Calculated properties

WNi3 (P63/mmc) was studied in r2SCAN meta-GGA, where its conventional cell volume (Z = 2) equals 92.99 Å³ and its volume per atom equals 11.62 Å³.

Zr5In3B (P63/mcm) was studied in r2SCAN meta-GGA, where its unit cell volume (Z = 2) equals 372.4 Å³.

Within r2SCAN+rVV10, TlBa2GdTe4 (Fmm2) is found to have a unit-cell volume (32 atoms) of 1255 Å³.

SiGa (Amm2) was studied in DFT (PBEsol), where its conventional cell volume (16 atoms) equals 261.6 Å³.

TaWN2 (Pc) was studied in r2SCAN+SOC, where its unit-cell volume (8 atoms) equals 83.74 Å³ and its volume per atom equals 10.47 Å³.

Within r2SCAN meta-GGA, SrRhGa (P4/nmm) is found to have a volume of the conventional unit cell (Z = 2) of 143.5 Å³.

Al5P2As2Sb (I-4m2) was studied in DFT (PBEsol), where its volume of the unit cell (20 atoms) equals 459.7 Å³ and its volume per atom equals 22.98 Å³.

Within PET-OMat-S (machine-learned potential), Sc2IrCo (P4/mmm) is found to have a unit cell volume of 64.65 Å³ and a number of formula units Z of 1.

ordered AgAlS1.5Te0.5 (C2) was studied in WC, where its unit-cell volume equals 363.9 Å³ and its number of atoms in the cell equals 16.

Within r2SCAN meta-GGA, BaTiSe3 (Pnma) is found to have a unit-cell volume (Z = 4) of 520.8 Å³.

Within MACE-MPA-0 (machine-learned potential), In4SnSb2Se (I-42m) is found to have a cell volume of 556.0 Å³ and a number of atoms in the cell of 16.

mattagamite (CoTe2) was studied in r2SCAN+rVV10, where its volume of the conventional unit cell equals 132.1 Å³ and its number of formula units Z equals 2.

ZnGa(CN2)N (Pmn21) was studied in r2SCAN+rVV10, where its cell volume equals 138.5 Å³ and its number of formula units Z equals 2.

Hg2CdSeTe2 (P3m1) was studied in DFT-LDA, where its conventional cell volume equals 187.0 Å³ and its number of atoms in the cell equals 6.

Within r2SCAN meta-GGA, ZrTa3CrN5 (R3m) is found to have a cell volume V (hexagonal axes, Z = 3) of 319.2 Å³.

MoTaNbC3 (I4mm) was studied in MACE-MPA-0 (machine-learned potential), where its volume of the conventional unit cell (Z = 2) equals 133.3 Å³ and its volume per atom equals 11.11 Å³.

ordered Sr0.875Ca0.125TiO3 (Pm-3m) was studied in MACE-MPA-0 (machine-learned potential), where its volume of the conventional unit cell equals 488.0 Å³ and its number of atoms in the cell equals 40.

WIr (Pnma) was studied in r2SCAN meta-GGA, where its unit cell volume (Z = 4) equals 119.4 Å³.

MgLaZn2In (I-4m2) was studied in WC, where its unit cell volume (Z = 2) equals 217.9 Å³.

Li6VCl8 (Fm-3m) was studied in r2SCAN+U, where its cell volume (Z = 4) equals 1080 Å³.

Within r2SCAN meta-GGA, CaMg2WO6 (R3) is found to have a cell volume V (hexagonal axes, Z = 3) of 344.7 Å³ and a volume per atom of 11.49 Å³.

NaLa4Te5 (Immm) was studied in r2SCAN meta-GGA, where its volume of the unit cell (Z = 2) equals 684.6 Å³ and its volume per atom equals 34.23 Å³.

Ni2CuIn5 (Imm2) was studied in r2SCAN+rVV10, where its conventional cell volume (16 atoms) equals 309.3 Å³.

SrAu4Al (Cmcm) was studied in r2SCAN meta-GGA, where its volume of the conventional unit cell (Z = 4) equals 493.4 Å³.

Within r2SCAN+rVV10, Pb21CoV7O32(PO4)6 (R3) is found to have a unit-cell volume (hexagonal axes, 273 atoms) of 3874 Å³ and a volume per atom of 14.19 Å³.

ordered Sn0.125Ge0.875 (Pmm2) was studied in DFT (PBE), where its conventional cell volume (8 atoms) equals 203.1 Å³.

TlInF6 (R-3) was studied in DFT (PBEsol), where its cell volume V (hexagonal axes) equals 375.2 Å³, its number of atoms in the cell equals 24 and its volume per atom equals 15.63 Å³.

Ti3Ga (Pm-3n) was studied in DFT (PBEsol), where its volume of the unit cell equals 125.1 Å³, its number of atoms in the cell equals 8 and its volume per atom equals 15.64 Å³.

Within DFT (PBE), Nb2PI2 (P-3m1) is found to have a cell volume V (5 atoms) of 136.9 Å³ and a volume per atom of 27.38 Å³.

Mn5FeSi2 (P-4m2) was studied in r2SCAN meta-GGA, where its unit cell volume equals 91.04 Å³ and its number of formula units Z equals 1.

Within DFT (PBEsol), Sr2SiMnO6 (P-3m1) (remark: not the ground state) is found to have a unit cell volume of 118.2 Å³ and a number of formula units Z of 1.

GaN was studied in r2SCAN meta-GGA, where its unit cell volume equals 45.48 Å³, its number of atoms in the cell equals 4 and its volume per atom equals 11.37 Å³.